Li2 Ni1 Si1 [R-3m, rhombohedral]
functional: r2SCAN meta-GGA
ρ_calc: 3.53 g cm⁻³
energy relative to competing phases: -1 meV atom⁻¹
atomization energy per atom: 3.50 eV/atom
N(EF): 0.37 per eV per atom